DFT results

| compound | space group | system | method | result |
|---|---|---|---|---|
| dicadmium stannate | Pbam, orthorhombic | uniaxial [001] strain of +1.5% | evGW@r2SCAN | computed bandgap 1.93 eV |
| AgScSe2 | P2_12_12_1, orthorhombic | - | DFT (r2SCAN) | total magnetic moment per atom 0.00 Bohr magnetons per atom |